Computed values

TaNb₅N₆ (Cm, #8) by r2SCAN → cell volume V 260.7 Å³, number of formula units Z 2, volume per atom 10.86 Å³
Zn₂TeSe (R3m, #160) by HSE06 → unit cell volume (hexagonal axes) 312.6 Å³, number of formula units Z 3
Mn5Si3-type Y₅Si₃ by r2SCAN+rVV10 → unit cell volume (16 atoms) 392.8 Å³
Cr₂Au (I4/mmm, #139) by SevenNet-l3i5 (machine-learned potential) → conventional cell volume (Z = 2) 82.81 Å³
KLuF4 (R-3m) by PBEsol (remark: doubtful) → conventional cell volume (hexagonal axes, 18 atoms) 267.7 Å³
GeZr₃SnO₁₀ (R3m, #160) by r2SCAN → volume of the unit cell (hexagonal axes) 477.2 Å³, number of atoms in the cell 45
BaZnAsF (P4/nmm, #129) by PET-MAD-S 1.6 (machine-learned potential) → cell volume 171.8 Å³, number of atoms in the cell 8
ZrAlSb₂ (Amm2, #38) by PET-OMat-S (machine-learned potential) → volume of the unit cell 185.0 Å³, number of formula units Z 2
BaLa₂SbTe₂ (P3̄m1, #164) by r2SCAN+rVV10 → unit-cell volume (Z = 1) 220.7 Å³
YZnGa₃ (I4mm, #107) by PET-OMAD-S (machine-learned potential) → unit cell volume (10 atoms) 181.0 Å³
Rh₃Cu₃Ag (Cmcm, #63) by PBEsol → volume of the unit cell (28 atoms) 368.0 Å³
Sc5Ni2 (C2/c) by r2SCAN → unit cell volume 562.8 Å³, number of formula units Z 4
SrBeSbH (P3m1, #156) by PET-OMAD-S (machine-learned potential) → unit cell volume (Z = 1) 73.53 Å³
BaRu₂Ge₂B (P4/mmm, #123) by r2SCAN → volume of the unit cell 111.1 Å³, number of atoms in the cell 6, volume per atom 18.52 Å³
In₃GaSe₄ (Pm, #6) by PBE+D3(BJ) → unit cell volume 446.2 Å³, number of atoms in the cell 16
TaFe₂ (P6₃/mmc, #194) by MS2 → cell volume (12 atoms) 153.1 Å³
Ni₂FeS₃ (Pnma, #62) by r2SCAN → unit cell volume 343.9 Å³, number of atoms in the cell 24
SnSiO4 (Pmn21) by rigid-ion Morse (force field) → unit cell volume 121.5 Å³, number of formula units Z 2
HgSO₄ (Pmn2₁, #31) by PBEsol → volume of the conventional unit cell (12 atoms) 154.1 Å³, volume per atom 12.84 Å³
InGaZnO₄ (R3m, #160) by LDA → unit cell volume (hexagonal axes, Z = 3) 238.8 Å³, volume per atom 11.37 Å³
Rb₄YSc₃S₈ (R3̄m, #166) by r2SCAN → unit cell volume (hexagonal axes, Z = 3) 1207 Å³
hexagonal-diamond Ge (P63/mmc) by GFN1-xTB (tight binding) → cell volume V 97.39 Å³, number of atoms in the cell 4
Rb₂NaInI₄ (P2/m, #10) by PBEsol → unit-cell volume 338.8 Å³, number of formula units Z 1
Ba₂O(O₂) (Pbcn, #60) by r2SCAN → volume of the conventional unit cell (20 atoms) 374.4 Å³
Ca₂PtGaC₆ (P6̄m2, #187) by r2SCAN → unit cell volume (10 atoms) 138.0 Å³, volume per atom 13.80 Å³
Zn₄HgSTe₄ (R3m, #160) by MACE-MPA-0 (machine-learned potential) → cell volume (hexagonal axes, 30 atoms) 877.9 Å³, volume per atom 29.26 Å³
LaPtAuZn2 (P4/nmm) by PET-MAD-S 1.6 (machine-learned potential) (remark: doubtful: it relaxed to a cell whose proportions differ from the given one's by over 8%) → unit cell volume (Z = 2) 198.1 Å³
OsFe₂Si₂P₁₀ (P1̄, #2) by PBE → conventional cell volume (Z = 1) 226.1 Å³, volume per atom 15.07 Å³
NbVO₅ (P2/m, #10) by PBEsol (remark: doubtful: it relaxed to a cell whose proportions differ from the given one's by over 8%) → volume of the conventional unit cell (Z = 2) 217.5 Å³
NbMoIrAg (Pmm2) by LDA → unit cell volume (4 atoms) 61.17 Å³, volume per atom 15.29 Å³
Rb₂AuNpO₆ (I4/mmm, #139) by r2SCAN → conventional cell volume (Z = 2) 330.2 Å³
Ba3PbTe4 (Pmmm) by r2SCAN+rVV10 → volume of the conventional unit cell 328.1 Å³, number of formula units Z 1